First-principles data

compound	symmetry	theory	remark	result
Mg-Ag-Sn compound MgAgSn2	No. 123	LDA	-	unit cell volume (Z = 1) 85.20 Å³; volume per atom 21.30 Å³
W3MoSe8	P-6m2	GFN1-xTB (tight binding)	doubtful: it relaxed to a cell whose proportions differ from the given one's by over 8%	unit cell volume (12 atoms) 228.5 Å³
Sc2VGaN (scandium vanadium gallium nitride)	No. 123	r2SCAN	-	unit cell volume 76.80 Å³; number of formula units Z 1
inverse spinel FeGa2O4	No. 74	r2SCAN+U	-	unit cell volume 292.0 Å³; number of atoms in the cell 28